DFT results

Li4O5Se (space group C2/c), Tm(Li) defect, crystallographic site 8f, atomic coordinates (0.11, 0.17, 0.44); r²SCAN with HSE06 band edges (remark: further charges may be stable); ZPL position for hole capture by a center of charge 0: 2.45 eV; Franck-Condon shift dFC for capture of a hole by a center of charge 0: 1.15 eV; ⟨ħω⟩ (h⁺ capture, initial q = 0): 62 meV; Huang–Rhys factor (lower bound) for hole capture in the 0 charge state: 18.6; classical barrier ΔEb for non-radiative hole capture in the 0 charge state: 0.37 eV; photoluminescence peak energy for radiative recombination of a valence-band hole with the defect in charge state 0: 1.30 eV
NaErO2 (space group C2/c), Mg on Na's site, site 4e at 0 0.82 0.25; r²SCAN with HSE06 band edges (remark: further charges may be stable); ZPL position for hole capture by a center of charge 0: 5.35 eV; Franck-Condon shift dFC for capture of a hole by a center of charge 0: 0.89 eV; ⟨ħω⟩ (h⁺ capture, initial q = 0): 52 meV; Huang–Rhys factor (lower bound) for hole capture in the 0 charge state: 16.9; classical barrier ΔEb for non-radiative hole capture in the 0 charge state: 5.63 eV; photoluminescence peak energy for radiative recombination of a valence-band hole with the defect in charge state 0: 4.46 eV
cubic O2Zn, N(O) defect; r²SCAN with HSE06 band edges; zero-phonon line energy E_ZPL for capture of an electron by the defect with charge 0: 2.38 eV; lattice relaxation energy for electron capture by the 0 charge state: 1.09 eV; mean phonon energy ħω for electron capture at q = 0: 84 meV; lower-bound estimate of the Huang–Rhys parameter S for electron trapping in charge state 0: 13.0; classical electron capture barrier for charge state 0: 0.38 eV; PL peak position for radiative electron capture by the 0 charge state: 1.29 eV
Zr2WO4(PO4)2 (space group Pbcn), N on O's site, site 8d at 0.07 0.35 0.87; r²SCAN with HSE06 band edges; zero-phonon line energy E_ZPL for capture of an electron by the defect with charge 0: 3.24 eV; lattice relaxation energy for electron capture by the 0 charge state: 1.25 eV; mean phonon energy ħω for electron capture at q = 0: 79 meV; lower-bound estimate of the Huang–Rhys parameter S for electron trapping in charge state 0: 15.8; PL peak position for radiative electron capture by the 0 charge state: 1.99 eV
Bi4Ge3O12 (space group I-43d), N on O's site; r²SCAN with HSE06 band edges; zero-phonon line energy E_ZPL for capture of an electron by the defect with charge 0: 3.27 eV; lattice relaxation energy for electron capture by the 0 charge state: 1.09 eV; mean phonon energy ħω for electron capture at q = 0: 47 meV; lower-bound estimate of the Huang–Rhys parameter S for electron trapping in charge state 0: 23.5; classical electron capture barrier for charge state 0: 1.08 eV; PL peak position for radiative electron capture by the 0 charge state: 2.18 eV
TaON (space group C2/m), interstitial N; r²SCAN with HSE06 band edges (remark: further charges may be stable); zero-phonon line energy E_ZPL for capture of an electron by the defect with charge 0: 1.75 eV; lattice relaxation energy for electron capture by the 0 charge state: 1.20 eV; mean phonon energy ħω for electron capture at q = 0: 53 meV; lower-bound estimate of the Huang–Rhys parameter S for electron trapping in charge state 0: 22.8; classical electron capture barrier for charge state 0: 0.06 eV
Sc2Se2Te (space group Immm), Se(i) defect; r²SCAN+rVV10 with HSE06 band edges (remark: further charges may be stable); ZPL position for hole capture by a center of charge -1: 1.16 eV; Franck-Condon shift dFC for capture of a hole by a center of charge -1: 0.56 eV; ⟨ħω⟩ (h⁺ capture, initial q = -1): 20 meV; Huang–Rhys factor (lower bound) for hole capture in the -1 charge state: 28.7; classical barrier ΔEb for non-radiative hole capture in the -1 charge state: 0.16 eV; photoluminescence peak energy for radiative recombination of a valence-band hole with the defect in charge state -1: 0.60 eV
Li8PbO6 (space group R-3), Li on Pb's site; r²SCAN with HSE06 band edges; zero-phonon line energy E_ZPL for capture of an electron by the defect with charge -2: 1.41 eV; lattice relaxation energy for electron capture by the -2 charge state: 1.10 eV; mean phonon energy ħω for electron capture at q = -2: 68 meV; lower-bound estimate of the Huang–Rhys parameter S for electron trapping in charge state -2: 16.1; classical electron capture barrier for charge state -2: 0.02 eV